DFT results

Formula, Symmetry, System, Theory, Result
zinc-blende aluminum arsenide, "F-43m, cubic", "(001) biaxial strain, ε_∥ = -2.25%, ε_⊥ = 0", r²SCAN, "strain energy 13.26 meV/atom; average in-plane normal stress (+ tensile, − compressive) -4.292 GPa"
Rb2BaPa2O7, I4/mmm, -, r²SCAN, D_calc 6.52 g/cc; decomposition energy (negative if stable) -16 meV/atom; cohesive energy 6.31 eV per atom
MgIr₃B₄, "P6₃/m, hexagonal", -, r2SCAN+rVV10, current spin polarisation (positive for majority spin) 0.0 %; Fermi velocity (RMS average) 3.56 10⁵ m/s; minimum plasma energy ħω_p over all directions 2.11 eV; resistivity–MFP product 22.0 10⁻¹⁶ Ω m²; resistivity–mean free path product along the most favorable axis 12.0 10⁻¹⁶ Ω m²; product of bulk resistivity and mean free path along the least favourable axis 37.7 10⁻¹⁶ Ω m²
Ba2NiO3, Cmcm, -, PBE+U, formation energy per atom -2.2 eV per atom